Calculations on trigonal MgCdSSe (P3m1) with PBEsol+D3(BJ) yield a volume of the conventional unit cell of 294.5 Å³ and a number of formula units Z of 3.